DFT results

Formula, Symmetry, Case, Theory, Result
rhombohedral Ag24SeS7F8(10-11), R3, -, DFT (r2SCAN), surface energy per unit area 0.3 J/m^2
CuGaSeS, I212121, S vacancy, r2SCAN with HSE06 band edges, transition level ε(2+/0) measured from the VBM 0.19 eV; transition level ε(2+/0) measured down from the CBM 1.56 eV
ZrPd8, I4/mmm, at 4 GPa, EAM (force field), atomic volume 15 A^3/atom
monoclinic Ag3AuCd, Cm, -, DFT (r2SCAN), formation energy -0.1 eV/atom
orthorhombic yttrium oxyfluoride, Pbca, T/K = 600, DFT (r2SCAN), 100 × F_cubic/F_harmonic at classical thermal displacements 20; percentage contribution of four-phonon processes to the scattering of heat-carrying phonons 13; percentage contribution of tunneling to thermal conductivity 38
hexagonal WSe2 (0001) on tetragonal ZnCN2 (110), -, -, r2SCAN+rVV10, W_sep 0.30 J/m^2; closest atomic contact across the interface 3.15 Å; interfacial dipole shift -0.05 eV
monoclinic Ta8Nb2Au, C2/m, -, DFT (r2SCAN), ħω_p 4.56 eV; Fermi-surface rms average of vF 4.24 ×10⁵ m/s; figure of merit ρ0λ 10.7 ×10⁻¹⁶ Ω m²; smallest principal plasma frequency 3.60 eV; largest principal plasma frequency 5.59 eV; resistivity × MFP along the best axis 7.13 ×10⁻¹⁶ Ω m²
W3Al, Pm-3n, -, "the bands' velocities (r2SCAN, with PBEsol's spin-orbit correction)", "bare plasma frequency from the r2SCAN functional, after any correction for spin-orbit effects 4.59 eV"